Computed values

SrZrO3 in R3c | DFT (LDA) | cell volume (hexagonal axes, 30 atoms): 400.4 Å³
rock salt MnO in Fm$\bar{3}$m, no. 225 | DFT-PBEsol (remark: not the ground state) | unit cell volume (Z = 4): 81.86 Å³ | volume per atom: 10.23 Å³
Fe5CoMn6 in Immm | DFT (r2SCAN) | cell volume V: 322.3 Å³ | number of formula units Z: 2
Ba$_{2}$PbF$_{6}$ in Immm, no. 71 | DFT-PBEsol | unit-cell volume (18 atoms): 333.3 Å³ | volume per atom: 18.52 Å³
YAl$_{3}$N$_{4}$ in Pmn2$_{1}$, no. 31 | DFT (r2SCAN) | unit cell volume: 192.3 Å³ | number of formula units Z: 2 | volume per atom: 12.02 Å³
Sr$_{2}$Ca$_{2}$Bi$_{2}$O in I4/mmm, no. 139 | DFT (r2SCAN) | unit cell volume: 401.8 Å³ | number of atoms in the cell: 14
ZrTi$_{2}$Co$_{2}$Si$_{3}$ in Cmcm, no. 63 | DFT-PBEsol | unit cell volume: 444.2 Å³ | number of atoms in the cell: 32
Pt2Si3 in P21/c | DFT (r2SCAN) | unit-cell volume (Z = 8): 639.6 Å³
LiNbO3-type MgTiO3 in R3c | hybrid DFT (HSE06) | cell volume (hexagonal axes): 303.7 Å³ | number of formula units Z: 6 | volume per atom: 10.12 Å³
Heusler Cu$_{2}$NiSn | DFT-PBEsol | unit cell volume: 213.3 Å³ | number of atoms in the cell: 16
ordered Si$_{0.5}$Ge$_{0.5}$ in P6$_{3}$/mmc, no. 194 | GFN1-xTB (tight binding) | unit cell volume (4 atoms): 74.33 Å³
LiTmNi in P$\bar{6}$2m, no. 189 | DFT-PBE | conventional cell volume (Z = 3): 158.7 Å³ | volume per atom: 17.63 Å³
alpha-Tb | HSEsol | cell volume V (2 atoms): 64.36 Å³ | volume per atom: 32.18 Å³
C$_{4}$H$_{12}$Br$_{2}$CuN$_{20}$ in P4nc, no. 104 | r2SCAN+D3(BJ) | unit cell volume (78 atoms): 828.3 Å³
CaFe2O4-type BaDy$_{2}$O$_{4}$ | PBE0 | unit cell volume (28 atoms): 434.0 Å³
SrNiGe2 in Cmcm | DFT (r2SCAN) | cell volume (16 atoms): 315.8 Å³ | volume per atom: 19.74 Å³
Y$_{3}$PBi$_{2}$ in P$\bar{3}$m1, no. 164 | DFT-PBEsol | volume of the conventional unit cell (6 atoms): 163.3 Å³
Y5Ir2Sn in I4/mcm | DFT (r2SCAN) | volume of the unit cell: 817.6 Å³ | number of formula units Z: 4
Zr$_{2}$TaGa in Fm$\bar{3}$m, no. 225 | DFT (r2SCAN) | cell volume V: 313.3 Å³ | number of formula units Z: 4
HfNb$_{2}$Si$_{2}$C$_{5}$ in P3m1, no. 156 | DFT (r2SCAN) | unit cell volume: 129.8 Å³ | number of formula units Z: 1
SrLaZn2Sb2 in P-3m1 | DFT (r2SCAN) | cell volume (6 atoms): 163.6 Å³
GeSi$_{5}$C$_{2}$ in P3m1, no. 156 | DFT-PBEsol | unit cell volume: 117.9 Å³ | number of formula units Z: 1
NiAs-type MgO in P6$_{3}$/mmc, no. 194 | DFT-PBEsol | volume of the conventional unit cell: 38.51 Å³ | number of formula units Z: 2
Li$_{2}$TaBiSe$_{6}$ in R$\bar{3}$, no. 148 | DFT-PBEsol | unit-cell volume (hexagonal axes): 686.7 Å³ | number of formula units Z: 3 | volume per atom: 22.89 Å³